Simulation summary

Ba3InO (space group Pm-3m), (100) surface, ending in half a plane of Ba2O over BaIn by r2SCAN+rVV10 → average surface stress (fxx + fyy)/2 (positive in tension) 0.8 N/m
Re₂₅Ge₄ (100) (space group I-43m) by r2SCAN → specific surface energy 2.3 J/m^2
Ag₄HfY (space group P4/mmm) by r2SCAN → 4d-projected local density of states at the Fermi level per eV per yttrium atom 0.39, 5d-projected local density of states at the Fermi level per eV per hafnium atom 0.78, 4d-projected local density of states at the Fermi level per eV per silver atom 0.029
InCdNi₂ (space group Fm-3m) by r2SCAN → ρ 9.63 g/cm^3, energy above the convex hull of competing phases 83 meV atom⁻¹, cohesive energy 3.22 eV/atom, N(EF) 0.53 per eV per atom
monoclinic MgBa₂Si₂O₇, antisite barium on the magnesium sublattice by DD-RSH-CAM → (+1/0) donor level above the valence band 1.84 eV, (+1/0) donor level below the conduction band 6.62 eV, (0/−1) acceptor level above the valence band 8.08 eV, (0/−1) acceptor level below the conduction band 0.38 eV
Sr₄As₂O (space group I4/mmm) by r2SCAN+SOC → ratio of electrical conductivity to relaxation time at 900 K without doping 0.00071 ×10¹⁸ per Ω m s
Sn₄S₅ (space group I4/m) by r2SCAN → enthalpy of formation -0.4 eV/atom
Sc₂Rb₃F₉ (space group R-3c) by r2SCAN shifted to the HSE06 gap → static refractive index n(0) 1.46, ion-clamped dielectric constant 2.14, n at 589 nm 1.47, long-wavelength birefringence 0.021, refractive-index anisotropy at 589 nm 0.022, Abbe coefficient 91